Q: What does PBE0 give for the C_O–H_i complex in monoclinic hafnium dioxide?
A: The binding energy (positive if they attract) (C_O(+2) + H_i(+1) → C_O–H_i(+3)) is 1.05 eV, the binding energy (positive if they attract) (C_O(0) + H_i(+1) → C_O–H_i(+1)) is 1.86 eV, the binding energy (positive if they attract) (C_O(-2) + H_i(+1) → C_O–H_i(-1)) is 1.93 eV and the binding energy (positive if they attract) (C_O(-2) + H_i(-1) → C_O–H_i(-3)) is -0.19 eV.